Simulation summary

Calculations on Ca and Ga on each other's sites in CaGa (Cmcm) (charge: 0) with r2SCAN yield an antisite pair formation energy (nearby sites) of 2.29 eV.

With r2SCAN+U+rVV10, we obtain for Cl5CuKTl2 (I4cm, no. 108) an energy above the convex hull of 37 meV/atom, a ρ of 4.80 g cm⁻³ and an energy of formation including the spin-orbit interaction of -1.202 eV per atom.